Simulation summary

At the GAM level, In₂Al₂NSb₃ (P4̄m2) shows a density of states within about 0.2 eV of the Fermi level of 0.159 states/eV per atom. According to DFT-r2SCAN, type-I clathrate Sn has a mean Bader basin volume (Sn) of 35.7 Å³. At the DFT-r2SCAN level, Ba₂B₂O₅ (P2₁/c) shows a bulk over shear modulus of 2.99, a longitudinal sound speed of 4.51 km/s, a transverse sound speed of 2.17 km/s, a mean sound speed of 2.44 km/s, a Debye temperature of 288 K and a minimum lattice thermal conductivity of 0.77 W/(m K). At the PET-MAD-S 1.6 (machine-learned potential) level, La₂Pd₃Pt₉Sb₂ (I4/mmm) shows a volume of 17.6 Å³/atom. According to DFT-r2SCAN, the (0001) surface plane of rhombohedral CaC₆ (Ca termination above 6 C and, on the other side, 6 C termination above Ca) has a mean surface energy of 0.42 J/m² and a mean tensile surface stress averaged over directions of 2.3 N/m. At the r²SCAN+rVV10 level, LuScSb2 (P-3m1) shows a density of 7.10 g/cm³, an energy above competing phases of 27 meV/atom, a cohesive energy of 4.73 eV/atom and a states at Fermi level of 0.15 per eV per atom. At the r²SCAN+rVV10 shifted to the HSE06 gap level, YCu₂ScTe₄ (P2/m) shows a theoretical onset above band gap of 0.84 eV, an onset of direct absorption at 10 per μm of 1.82 eV, a direct absorption at 589 nm of 26 per μm and an efficiency of an ideal solar cell 0.5 μm thick by direct absorption of 12.4 %. At the DFT-r2SCAN level, Sc₄Sn₂CN (P3̄m1) shows a reflectance (450 nm) of 46 %, a reflectance (550 nm) of 51 %, a reflectance (633 nm) of 56 % and a reflectance (650 nm) of 55 %.